Compound & Symmetry & Theory & B0 [GPa] \\
\hline
TaW4Ru4 & I4/mmm, #139 & DFT (PBEsol) & 296 \\
Sr5Zn4Ga & P4/mmm, #123 & r2SCAN meta-GGA & 29 \\